| formula | functional | remark | result |
|---|---|---|---|
| CaNb2O4(011)/MgSiN2(100) stack | r2SCAN+rVV10 | - | W_sep 2.20 J m-2; shortest interfacial contact distance 2.02 angstrom; interfacial dipole shift -0.857 eV |
| GaSb(110)/MnO2(110) stack | r2SCAN+rVV10 | - | W_sep 1.62 J m-2; shortest interfacial contact distance 1.87 angstrom; interfacial dipole shift -2.57 eV |
| YNiBi(110)/AlSb(110) stack | r2SCAN+rVV10 | - | W_sep 1.79 J m-2; shortest interfacial contact distance 2.62 angstrom; interfacial dipole shift -0.31 eV |
| LuTaO4(11-1)/CaBr2(100) stack | r2SCAN+rVV10 | - | W_sep 0.441 J m-2; shortest interfacial contact distance 2.28 angstrom; interfacial dipole shift -1.24 eV |
| TmIn3(110)/NdGaO3(001) stack | r2SCAN+rVV10 | this method failed a lab check: work of separation | W_sep 1.81 J m-2 |
| Y3Al5O12(110)/ScAlN2(010) [wurtzite (10-10)] stack | r2SCAN+rVV10 | - | W_sep 2.45 J m-2; shortest interfacial contact distance 1.89 angstrom; interfacial dipole shift 1.26 eV |
| hexagonal CdSe(11-20)/tetragonal ZrO2(001) stack | r2SCAN+rVV10 | - | W_sep 0.484 J m-2; shortest interfacial contact distance 2.31 angstrom; interfacial dipole shift -0.392 eV |
| CsF(100)/InAs(100) stack | r2SCAN+rVV10 | - | W_sep 0.52 J m-2; shortest interfacial contact distance 2.25 angstrom; interfacial dipole shift -2.06 eV |
| Nb(110)/Pd(111) stack | r2SCAN+rVV10 | - | W_sep 5.15 J m-2; shortest interfacial contact distance 2.44 angstrom; work function difference (Nb minus Pd) -0.67 eV |
| Rb2Te(110)/SrSnO3(001) stack | r2SCAN+rVV10 | - | W_sep 0.86 J m-2; shortest interfacial contact distance 2.76 angstrom; interfacial dipole shift -1.32 eV |
| Ni2Si(101) with an AgMg(110) overlayer | r2SCAN+rVV10 | - | W_sep 2.51 J m-2; metal–substrate work of adhesion Wa (not exceeding 2σ_metal) 2.18 J m-2; contact angle θ 0 °; equilibrium interfacial distance d0 1.88 angstrom |
| TiN(100)/Sm2O2Te(103) stack | r2SCAN+rVV10 | this method failed a lab check: work of separation | W_sep 0.960 J m-2 |
| P42/mnm SnO2(110) on R-3 Y6WO12(01-12), fit 2 | r2SCAN+rVV10 | - | W_sep 1.65 J m-2; shortest interfacial contact distance 1.99 angstrom; interfacial dipole shift 3.52 eV |
| P-3m1 Li2CeN2(0001) on P-3m1 MgCl2(0001) | r2SCAN+rVV10 | - | W_sep 0.278 J m-2; shortest interfacial contact distance 2.58 angstrom; interfacial dipole shift 0.312 eV |
| GaAs(100)/tetragonal BaTiO3(100) stack, lattice match 2 | r2SCAN+rVV10 | - | W_sep 1.32 J m-2; shortest interfacial contact distance 1.86 angstrom; interfacial dipole shift 0.152 eV |
| TaB(111) with a TiN(001) overlayer | r2SCAN+rVV10 | - | W_sep 2.35 J m-2; metal–substrate work of adhesion Wa (not exceeding 2σ_metal) 2.35 J m-2; contact angle θ 71 °; equilibrium interfacial distance d0 2.17 angstrom |
| R-3m SrCN2(01-12) on Fd-3m Ge(110), fit 2 | r2SCAN+rVV10 | - | W_sep 0.657 J m-2; shortest interfacial contact distance 2.03 angstrom; interfacial dipole shift -2.15 eV |
| YTaO4(001)/NaMgF3(010) stack | r2SCAN+rVV10 | - | W_sep 1.57 J m-2; shortest interfacial contact distance 2.02 angstrom; interfacial dipole shift 0.0660 eV |
| TaC(100)/Nb5Te4(110) stack | r2SCAN+rVV10 | - | W_sep 0.92 J m-2; shortest interfacial contact distance 2.16 angstrom; work function difference (TaC minus Nb5Te4) -0.13 eV |
| MoP2(111)/ScAlN2(010) [wurtzite (10-10)] stack | r2SCAN+rVV10 | this method failed a lab check: work of separation | W_sep 1.95 J m-2 |
| RuAl(100)/SrO(100) stack | r2SCAN+rVV10 | this method failed a lab check: work of separation | W_sep 1.44 J m-2 |
| Pd7Se2(001)/InVO4(011) stack | r2SCAN+rVV10 | this method failed a lab check: work of separation | W_sep 0.98 J m-2 |
| W(110) on NbC(001) (rock salt structure) | r2SCAN+rVV10 | - | W_sep 3.96 J m-2; metal–substrate work of adhesion Wa (not exceeding 2σ_metal) 3.96 J m-2; contact angle θ 89 °; equilibrium interfacial distance d0 1.44 angstrom |
| TiIr3(110)/CuGaS2(110) stack | r2SCAN+rVV10 | this method failed a lab check: work of separation | W_sep 2.62 J m-2 |
| ZrAl3(001)/Nb(110) stack | r2SCAN+rVV10 | - | W_sep 4.29 J m-2; shortest interfacial contact distance 2.74 angstrom; work function difference (ZrAl3 minus Nb) -0.490 eV |
| Bi2TeO6(010)/Na3AgO2(001) stack | r2SCAN+rVV10 | - | W_sep 0.84 J m-2; shortest interfacial contact distance 2.23 angstrom |
| ScAl3(111)/PdGa(100) stack, lattice match 2 | r2SCAN+rVV10 | - | W_sep 2.40 J m-2; shortest interfacial contact distance 2.44 angstrom; work function difference (ScAl3 minus PdGa) -0.170 eV |
| Nb5Te4(110)/TiC(100) stack | r2SCAN+rVV10 | - | W_sep 0.841 J m-2; shortest interfacial contact distance 2.21 angstrom; work function difference (Nb5Te4 minus TiC) -0.522 eV |
| PdSe(001)/InGaP2(100) [zincblende (110)] stack | r2SCAN+rVV10 | - | W_sep 1.09 J m-2; shortest interfacial contact distance 2.30 angstrom; interfacial dipole shift 0.318 eV |
| MnPS3(001)/B6As(0001) stack | r2SCAN+rVV10 | - | W_sep 0.897 J m-2; shortest interfacial contact distance 1.90 angstrom; interfacial dipole shift 0.0746 eV |
| FeSi(110)/AlP(110) stack | r2SCAN+rVV10 | - | W_sep 2.09 J m-2; shortest interfacial contact distance 2.26 angstrom; interfacial dipole shift 0.874 eV |
| tetragonal ZrO2(001)/RbDyO2(0001) stack | r2SCAN+rVV10 | - | W_sep 0.264 J m-2; shortest interfacial contact distance 3.00 angstrom; interfacial dipole shift 2.16 eV |